Simulation summary

When NaCeIn2I6 [R3] is calculated with r2SCAN+U, the nearest-neighbour bond length d(Ce–I) is 3.14 Å, the nearest-neighbour bond length d(Na–I) is 3.19 Å and the nearest-neighbour bond length d(In–I) is 3.46 Å.

When Li3Pa2TiSe6 [C2/m] is calculated with DFT (r2SCAN), the nearest-neighbour bond length d(Li–Se) is 2.69 Å, the nearest-neighbour bond length d(Ti–Se) is 2.73 Å and the nearest-neighbour bond length d(Pa–Se) is 2.81 Å.

We ran r2SCAN+U on La4Ti9Si4O30 [C2/m] and found that its nearest-neighbour bond length d(Si–O) is 1.59 Å, its nearest-neighbour bond length d(Ti–O) is 1.83 Å and its nearest-neighbour bond length d(La–O) is 2.48 Å.

We ran DFT (r2SCAN) on La4Cu3Au [Pmm2] and found that its nearest-neighbour spacing d(Cu–Cu) is 2.75 Å, its nearest-neighbour bond length d(Cu–Au) is 2.87 Å, its nearest-neighbour bond length d(La–Cu) is 2.96 Å and its nearest-neighbour bond length d(La–Au) is 3.14 Å.

We ran r2SCAN+rVV10 on C18H24N2O10S2 [P-1] and found that its nearest-neighbour bond length d(H–O) is 1.01 Å, its nearest-neighbour bond length d(H–N) is 1.03 Å, its nearest-neighbour bond length d(C–H) is 1.08 Å, its nearest-neighbour bond length d(C–O) is 1.23 Å, its nearest-neighbour spacing d(C–C) is 1.39 Å and its nearest-neighbour bond length d(O–S) is 1.46 Å.

We ran DFT (r2SCAN) on RhSbTe [P2_13] and found that its nearest-neighbour bond length d(Rh–Sb) is 2.66 Å and its nearest-neighbour bond length d(Rh–Te) is 2.68 Å.

When Ni2Ru2Rh7 [P-1] is calculated with DFT (r2SCAN), the nearest-neighbour bond length d(Ru–Rh) is 2.59 Å, the nearest-neighbour spacing d(Ni–Ni) is 2.60 Å and the nearest-neighbour bond length d(Ni–Rh) is 2.60 Å.

When USbAs [P4/nmm] is calculated with DFT (r2SCAN), the nearest-neighbour bond length d(U–As) is 2.91 Å and the nearest-neighbour spacing d(Sb–Sb) is 2.94 Å.

When SrCaPd2Zn2 [P-3m1] is calculated with DFT (r2SCAN), the nearest-neighbour bond length d(Pd–Zn) is 2.53 Å, the nearest-neighbour bond length d(Ca–Zn) is 3.12 Å and the nearest-neighbour bond length d(Sr–Pd) is 3.36 Å.

We ran r2SCAN+rVV10 on PdAsTe4 [P2/m] and found that its nearest-neighbour bond length d(Pd–Te) is 2.70 Å and its nearest-neighbour bond length d(As–Te) is 2.80 Å.

When TiNbMnCo [F-43m] is calculated with DFT (r2SCAN), the nearest-neighbour bond length d(Nb–Mn) is 2.61 Å and the nearest-neighbour bond length d(Ti–Co) is 2.61 Å.

We ran DFT (r2SCAN) on CrAs3 [Im-3] and found that its nearest-neighbour spacing d(As–As) is 2.45 Å and its nearest-neighbour bond length d(Cr–As) is 2.53 Å.

When LaNi4Sn [Cmmm] is calculated with DFT (r2SCAN), the nearest-neighbour spacing d(Ni–Ni) is 2.50 Å, the nearest-neighbour bond length d(Ni–Sn) is 2.57 Å and the nearest-neighbour bond length d(La–Ni) is 2.77 Å.

We ran DFT (r2SCAN) on Ho6BiO12 [R-3] and found that its nearest-neighbour bond length d(Bi–O) is 2.10 Å and its nearest-neighbour bond length d(Ho–O) is 2.21 Å.

When K3CmSi2O7 [P6_3/mmc] is calculated with DFT (r2SCAN), the nearest-neighbour bond length d(Si–O) is 1.62 Å, the shortest Cm–O bond length is 2.33 Å and the nearest-neighbour bond length d(K–O) is 2.85 Å.

We ran DFT (r2SCAN) on YMn2Al5 [I4/mmm] and found that its nearest-neighbour bond length d(Mn–Al) is 2.59 Å and its nearest-neighbour bond length d(Y–Al) is 2.89 Å.

When SrPt2AlGe [P4/nmm] is calculated with DFT (r2SCAN), the nearest-neighbour bond length d(Pt–Ge) is 2.54 Å, the nearest-neighbour bond length d(Pt–Al) is 2.55 Å and the nearest-neighbour bond length d(Sr–Ge) is 3.28 Å.

When SrCu2Se2 [I4/mmm] is calculated with DFT (r2SCAN), the nearest-neighbour bond length d(Cu–Se) is 2.50 Å and the nearest-neighbour bond length d(Sr–Se) is 3.26 Å.

When CuFeP2O7 [P1] is calculated with r2SCAN+U, the nearest-neighbour bond length d(P–O) is 1.50 Å, the nearest-neighbour bond length d(Cu–O) is 1.97 Å and the nearest-neighbour bond length d(Fe–O) is 1.97 Å.

We ran DFT (r2SCAN) on MoCrMn [Imma] and found that its nearest-neighbour spacing d(Cr–Cr) is 2.36 Å, its nearest-neighbour bond length d(Cr–Mn) is 2.39 Å and its nearest-neighbour bond length d(Mo–Cr) is 2.79 Å.

We ran r2SCAN+rVV10 on Ba3Pd2Sb3 [Cmcm] and found that its nearest-neighbour bond length d(Pd–Sb) is 2.70 Å, its nearest-neighbour bond length d(Ba–Pd) is 3.35 Å and its nearest-neighbour bond length d(Ba–Sb) is 3.42 Å.

When MnGaO3 [Cmcm] is calculated with r2SCAN+U, the nearest-neighbour bond length d(Ga–O) is 1.85 Å and the nearest-neighbour bond length d(Mn–O) is 1.96 Å.

When La21Cr8C12Sb7 [Fm-3m] is calculated with DFT (r2SCAN), the nearest-neighbour bond length d(Cr–C) is 1.96 Å, the nearest-neighbour bond length d(La–C) is 2.56 Å and the nearest-neighbour bond length d(La–Sb) is 3.39 Å.

When Gd3AsS2 [P-3m1] is calculated with DFT (r2SCAN), the nearest-neighbour bond length d(Gd–S) is 2.82 Å and the nearest-neighbour bond length d(Gd–As) is 2.87 Å.

We ran DFT (r2SCAN) on ZrTaNi6 [P-6m2] and found that its nearest-neighbour spacing d(Ni–Ni) is 2.44 Å, its nearest-neighbour bond length d(Ta–Ni) is 2.58 Å and its nearest-neighbour bond length d(Zr–Ni) is 2.58 Å.

We ran DFT (r2SCAN) on ZrCoC [P-62m] and found that its nearest-neighbour bond length d(Co–C) is 2.18 Å and its nearest-neighbour bond length d(Zr–C) is 2.45 Å.

When Na2Er2B2TeO10 [P21/c] is calculated with DFT (r2SCAN), the nearest-neighbour bond length d(B–O) is 1.35 Å, the nearest-neighbour bond length d(Te–O) is 1.90 Å, the nearest-neighbour bond length d(Er–O) is 2.17 Å and the nearest-neighbour bond length d(Na–O) is 2.32 Å.

We ran DFT (r2SCAN) on SrBiRuO6 [P-31c] and found that its nearest-neighbour bond length d(Ru–O) is 1.95 Å, its nearest-neighbour bond length d(Bi–O) is 2.13 Å and its nearest-neighbour bond length d(Sr–O) is 2.54 Å.

We ran DFT (r2SCAN) on La2RhPdAu [P2_1/m] and found that its nearest-neighbour bond length d(Rh–Pd) is 2.60 Å, its nearest-neighbour bond length d(Pd–Au) is 2.75 Å and its nearest-neighbour bond length d(La–Rh) is 2.77 Å.

When Bi2SbAs [R-3m] is calculated with r2SCAN+rVV10, the nearest-neighbour bond length d(Bi–As) is 3.01 Å and the nearest-neighbour bond length d(Bi–Sb) is 3.14 Å.

When Sr2CaTaO6 [C2/m] is calculated with DFT (r2SCAN), the nearest-neighbour bond length d(Ta–O) is 1.98 Å, the nearest-neighbour bond length d(Ca–O) is 2.28 Å and the nearest-neighbour bond length d(Sr–O) is 2.49 Å.

When C11H11BrN2O2S [P-1] is calculated with r2SCAN+rVV10, the nearest-neighbour bond length d(H–N) is 1.01 Å, the nearest-neighbour bond length d(C–H) is 1.08 Å, the nearest-neighbour bond length d(C–N) is 1.32 Å, the nearest-neighbour bond length d(C–O) is 1.35 Å, the nearest-neighbour spacing d(C–C) is 1.37 Å and the nearest-neighbour bond length d(C–S) is 1.74 Å.